Simulation summary

Na2InSbCl6 (R3) was studied in r2SCAN+rVV10, where its calculated least direct gap equals 3.05 eV and its calculated band gap with spin-orbit coupling equals 2.71 eV. C14H17ClN2 (P-1) was studied in r2SCAN+rVV10, where its electrons per atom (filled shells, C 2p) equals 2.9, its band centre from the valence band top (filled shells, C 2p) equals -4.35 eV, its electrons per atom (filled shells, H 1s) equals 0.7, its band centre from the valence band top (filled shells, H 1s) equals -5.57 eV, its electrons per atom (filled shells, N 2p) equals 3.5 and its band centre from the valence band top (filled shells, N 2p) equals -6.13 eV. Within r²SCAN, Ni2Pt (Cmcm) is found to have an interband ε2 (3 eV) of 11 and an interband ε2 (5 eV) of 5.7. Within r²SCAN, CdCoO2 (P4/nmm) (remark: not the ground state) is found to have a density of states within about 0.2 eV of the Fermi level of 0.392 states/eV per atom, a spin polarisation near the Fermi level of -96.50 % and a largest spin moment on one atom of 2.503 μB. PdPtCu2O4 (P2/m) was studied in r²SCAN, where its reflectance at 589 nm equals 66.53 %, its refractive index at 193 nm equals 1.052 and its extinction coefficient at 193 nm equals 1.183. Ca3GaAlSi2 (Imm2) was studied in r²SCAN, where its daylight through a 10 nm film equals 27 %, its width of hyperbolic range equals 0.38 eV and its mean interband ε2 from 800 to 2500 nm equals 9.1. Within SOGGA, O (oxygen) (P42/mnm) (under 4 GPa pressure) is found to have a largest spin moment on one atom of 0.806 μB and a median energy of the optical transitions of 14.17 eV. CaAu12 (I4/mmm) was studied in r²SCAN, where its plasma frequency equals 5.47 eV, its rms Fermi velocity equals 9.44 ×10⁵ m/s, its resistivity times mean free path equals 16.5 ×10⁻¹⁶ Ω m², its lowest plasma frequency equals 5.06 eV, its highest plasma frequency equals 5.66 eV and its resistivity times mean free path along best axis equals 15.7 ×10⁻¹⁶ Ω m². Within r²SCAN, La3Rh4Ge2 (C2/m) is found to have an interband ε2 (3 eV) of 14 and an interband ε2 (5 eV) of 7.3. Ba2AuSn2 (C2/m) was studied in r²SCAN, where its plasma frequency equals 1.93 eV, its rms Fermi velocity equals 2.75 ×10⁵ m/s, its resistivity times mean free path equals 40.2 ×10⁻¹⁶ Ω m², its lowest plasma frequency equals 1.29 eV, its highest plasma frequency equals 2.54 eV and its resistivity times mean free path along best axis equals 26.6 ×10⁻¹⁶ Ω m². NaSbTe2 (R-3m) was studied in r2SCAN+rVV10, where its nearest neighbours (Sb–Te) equals 3.08 Å and its nearest neighbours (Na–Te) equals 3.21 Å. Within r²SCAN, ordered Al0.75Ga0.25O (C2) (under biaxial strain of +2% in the (001) plane, other dimensions fixed) (remark: doubtful) is found to have a mean electron effective mass of 0.88 m_e. Within r2SCAN shifted to the HSE06 gap, LiSi2B (P42/nmc) is found to have a refractive index at 589 nm (across c) of 4.46 and a refractive index at 589 nm (along c) of 4.95. Sm on Cd's site in Cd2ZnTe2Se (Cmc21) (in the growth that favours it most) was studied in r2SCAN+rVV10 with HSE06 band edges, where its formation energy with Fermi level at valence band top (charge +1) equals 0.22 eV, its formation energy with Fermi level at valence band top (charge 0) equals 1.96 eV and its formation energy with Fermi level at valence band top (charge -1) equals 4.21 eV. Within HSE06 + spin-orbit coupling, the AlxGa1−xN (x = 0.625)/GaN heterojunction (substrate: AlN(0001)) is found to have an electron barrier from the first layer into the second of -0.768 eV, a calculated first layer's gap of 4.69 eV and a calculated second layer's gap of 3.32 eV. Within r2SCAN+rVV10, Ba5SrTe6 (C2/m) (T/K = 300) is found to have a frequency below which heat is carried in 100 nm grains (50%) of 52 cm-1 and a frequency below which heat is carried in 100 nm grains (90%) of 85 cm-1. Within r²SCAN, MgTaTeO6 (P-31c) is found to have a states at the Fermi level per eV per atom of its element (Ta 5d) of 0.10, a states at the Fermi level per eV per atom of its element (Te 5s) of 0.17, a states at the Fermi level per eV per atom of its element (Te 5p) of 0.001 and a states at the Fermi level per eV per atom of its element (O 2p) of 0.051. Within r²SCAN, TaO2 (Fm-3m) is found to have a formation energy of -2.6 eV/atom. BaSrNF (R3m) was studied in r²SCAN, where its strongest infrared line equals 236 cm-1, its strongest infrared line's intensity equals 1918 km/mol, its total infrared intensity equals 2906 km/mol and its highest polar longitudinal frequency equals 481 cm-1. A phosphorus atom occupying a silicon lattice site in triclinic CaSi2O5 (2i site at (0.37, 0.3, 0.93), under the growth conditions most favorable for the defect) was studied in r2SCAN with HSE06 band edges, where its formation energy with Fermi level in mid gap equals 0.86 eV. Within r²SCAN, CsAlTiO4 (Imm2) is found to have a volume of 18 Å³/atom. SnCl4·2H2O (Pbcn) was studied in r2SCAN+rVV10, where its field gradient Vzz (Sn) equals -13.7 ×10²¹ V/m², its field gradient's asymmetry (Sn) equals 0.14, its field gradient Vzz (O) equals -15.2 ×10²¹ V/m², its field gradient's asymmetry (O) equals 0.48, its quadrupole coupling size (O) equals 9.43 MHz and its highest NQR line (O) equals 2.72 MHz. the amorphous SiO2/largely crystalline HfO2 stack with an Tb–Zr oxide layer, 50% Tb and 50% Zr was studied in r²SCAN (remark: a learned potential made the glass), where its threshold shift equals -0.348 V, its added thickness equals 2.599 Å and its energy per cation from its crystalline oxide equals 0.112 eV. InGaAl2N3As (Cm) was studied in LDA, where its formation energy equals -0.8 eV/atom.